compound; symmetry; system; functional; remark; defect formation energy [eV]
Zn3Cd2S3Se2; Cm, #8; V_S^{0} (next to 4 Zn), 30-atom supercell, referenced to the pure elements; PBEsol; -; 3.46
Ga3RuSc3Ge2; P31m, #157; Sc_i^{0}, 54-atom supercell, referenced to the pure elements; rev-vdW-DF2; doubtful: it includes the strain energy of another functional's geometry; 2.49
Hg3SSeTe; Imm2, #44; V_Hg^{0} (next to 2 Se and 2 Te), 30-atom supercell, referenced to the pure elements; HSE06; doubtful: it includes the strain energy of another functional's geometry; 1.47
LaCuIn; P-62m; neutral Cu vacancy, site 2d at 1/3 2/3 0.5, Cu-rich; r²SCAN; -; 0.42
Rh5Y2P2; P4/mmm, #123; H_i^{0}, 36-atom supercell, referenced to the pure elements; PBEsol; -; -0.27
Rh2V3Ta3; R32, #155; Ta_Rh^{0}, 32-atom supercell, referenced to the pure elements; r2SCAN+SOC; -; 1.73
Ga5InTeSe5; -; V_Se^{0} (site 1 of 5) in a sheet, 36-atom supercell, referenced to the pure elements; SOGGA; doubtful: it includes the strain energy of another functional's geometry; 2.57
forsterite (Mg2SiO4); -; V_Si^{0}, silicon-rich environment; r²SCAN; -; 13.72
La8Si5As; I-4; neutral B interstitial, 28-atom cell, from the pure elements; r2SCAN+SOC; doubtful: it includes the strain energy of another functional's geometry; 0.63
Ba3InB3O9; R-3, #148; V_In^{0}, 3b position, fractional coordinates (0, 0, 0.5), indium-rich conditions; r²SCAN; -; 8.34
WCrLa3O6S3; P63/m, #176; V_O^{0}, oxygen-rich environment; r²SCAN; -; 5.32
CuI; -; neutral Cu vacancy in a sheet, 36-atom cell, I-rich; r²SCAN; -; -0.66
InCuPtHf; F-43m, #216; O_i^{0}, 32-atom supercell, referenced to the pure elements; HSE06; doubtful: it includes the strain energy of another functional's geometry; -1.02
AlGa6N7; Cm, #8; N_i^{0}, 28-atom supercell, referenced to the pure elements; HSE06; doubtful: it includes the strain energy of another functional's geometry; 4.74
Al4Ga2N3P3; P3m1, #156; V_Ga^{0} (3-fold site), 48-atom supercell, referenced to the pure elements; PBEsol+D3(BJ); doubtful: it includes the strain energy of another functional's geometry; 4.81
TiSn3O8; Immm; neutral O vacancy, site 4g at 0 0.3 0, O-rich; r²SCAN; -; 4.34
AlPtW; I-4m2, #119; C_i^{0}, 24-atom supercell, referenced to the pure elements; WC; doubtful: it includes the strain energy of another functional's geometry; 1.21
CuMoTiHf; P4mm, #99; Mo_Hf^{0}, 32-atom supercell, referenced to the pure elements; PBEsol; -; 0.63
AlInZr6; Pm-3, #200; V_Al^{0}, 32-atom supercell, referenced to the pure elements; PBEsol; -; 3.64
K3LuP2O8; P-3, #147; V_O^{0}, 6g site at (0.07, 0.7, 0.08), under O-rich conditions; r²SCAN; -; 4.73
CaCu5-type Ni5La; P6/mmm, #191; V_Ni^{0}, Wyckoff position 2c at (1/3, 2/3, 0), Ni-rich limit; r²SCAN; -; 0.83
NiTi2; I4/mcm, #140; N_i^{0}, nickel-rich, 24 atoms/cell; r²SCAN; doubtful: a label or description may not fit the structure that was computed; -2.53
Cd7S6Se; R3m, #160; H_i^{0}, 42-atom supercell, referenced to the pure elements; PET-MAD-S 1.6+D3(BJ) (machine-learned potential); -; 1.08
BaAgSF; P4/nmm; neutral Ag vacancy, Ag-rich; r²SCAN; -; 0.89
VTiN2; P4/mmm, #123; Vac_Ti^{0}, titanium-rich environment; r²SCAN; -; 3.62
HgZn2SSe2; P3m1; neutral S-on-Se antisite (next to 3 Hg and 1 Zn), 24-atom cell, from the pure elements; PET-MAD-S 1.6 (machine-learned potential); -; -0.20
CrF2; P21/c; neutral Cr vacancy, Cr-rich; r2SCAN+U; -; 1.72
Zr9S2; I41/amd, #141; V_S^{0}, sulfur-rich environment; r²SCAN; -; 4.91
In3AgSc4; P4/mmm, #123; V_Sc^{0}, scandium-rich environment; r²SCAN; -; 1.51
La4Te2SeS; P2/m, #10; O_i^{0}, 32-atom supercell, referenced to the pure elements; r²SCAN; -; -4.69
PdTi3; Pm-3n, #223; V_Pd^{0}, palladium-rich environment; r²SCAN; -; 4.16
TaWReSe6; P1; neutral Se vacancy, Se-rich; HSE06+D3; -; 3.36